Computed values

At the r2SCAN meta-GGA level, trigonal Bi₂Pb₂Sr (space group P3̄m1, #164) shows a conventional cell volume (Z = 1) of 192.5 Å³ and a volume per atom of 38.49 Å³.